| Compound | Symmetry | Theory | Result |
|---|---|---|---|
| zincblende gallium nitride | F-43m | GFN1-xTB (tight binding) | unit-cell volume 103.3 Å³; number of atoms in the cell 8 |
| Sr2PtSi3 | P6/mmm | r²SCAN | unit-cell volume 276.2 Å³; number of formula units Z 2; volume per atom 23.02 Å³ |
| rock-salt InP | Fm-3m | SOGGA | volume of the conventional unit cell 160.1 Å³; number of atoms in the cell 8; volume per atom 20.02 Å³ |
| In5GaP4Sb2 | P3m1 | PET-MAD-S 1.6 (machine-learned potential) | unit-cell volume (Z = 1) 331.2 Å³ |
| double perovskite Sr2CaTeO6 | - | HSE06 | conventional cell volume 278.4 Å³; number of atoms in the cell 20 |
| V8Cr3W | C2/m | HSE12s | conventional cell volume (24 atoms) 306.1 Å³; volume per atom 12.75 Å³ |
| Ta15Ru | Pm-3m | PBEsol | volume of the unit cell 277.8 Å³; number of formula units Z 1 |
| K2CdGeSe4 | I-4 | HSE06 | conventional cell volume (Z = 2) 501.9 Å³ |